Compound  Symmetry  Method  Result
TlIn2TiI6  P1, no. 1  r2SCAN+U+rVV10  mh* at 6° from [10−1] 2.1 m_0; hole effective mass at 7° from the normal to the ac plane 3.2 m_0; mh* at 7° from [101] 7.0 m_0
LaYAg2  P4/mmm, no. 123  r2SCAN  5d-projected electron count per La site in the occupied bands 2.4; barycentre of the filled part of the La 5d band referenced to the Fermi energy -1.94 eV; 4f-projected electron count per La site in the occupied bands 0.2; barycentre of the filled part of the La 4f band referenced to the Fermi energy -1.61 eV; 4d-projected electron count per Y site in the occupied bands 2.0; barycentre of the filled part of the Y 4d band referenced to the Fermi energy -1.65 eV